Calculated properties

FrKMnBr4 [P21/m] by r2SCAN+U+rVV10 => volume of the unit cell 498.4 Å³, number of formula units Z 2, volume per atom 35.60 Å³
orthorhombic WHfS4 [Cmm2, No. 35] by rev-vdW-DF2 => cell volume 238.2 Å³, number of formula units Z 2, volume per atom 19.85 Å³
anti-K2NiF4-type Ca4As2O by r2SCAN+rVV10 => unit cell volume 312.6 Å³, number of atoms in the cell 14
hexagonal RhCo [P-6m2, No. 187] by SevenNet-l3i5 (machine-learned potential) => unit cell volume (Z = 1) 25.11 Å³
orthorhombic Ni2RuRe3O12 [Cmmm, No. 65] by r2SCAN => unit cell volume 383.0 Å³, number of formula units Z 2, volume per atom 10.64 Å³
monoclinic Al5N2As2Sb [Cm, No. 8] by PET-MAD-S 1.6 (machine-learned potential) => cell volume V 346.8 Å³, number of formula units Z 2
rhombohedral LaAuO2 [R-3m, No. 166] by N12 => unit-cell volume (hexagonal axes, 12 atoms) 227.3 Å³
Li2MgO2 [P-3m1] by r2SCAN => unit cell volume (Z = 1) 42.10 Å³, volume per atom 8.420 Å³